First-principles data

| compound | space group | theory | volume of the unit cell (Z = 4) [Å³] |
|---|---|---|---|
| Sc₆In₂CN | Fm3̄m, cubic | r2SCAN | 727.9 |